Computed values

r²SCAN+rVV10 predicts that KCaAsO4·8H2O (Amm2) has a mean Bader effective charge QB of K of 0.88 e, a mean Bader effective charge QB of Ca of 1.68 e, a mean Bader effective charge QB of H of 0.62 e, a mean Bader effective charge QB of As of 2.80 e and a mean Bader effective charge QB of O of -1.28 e.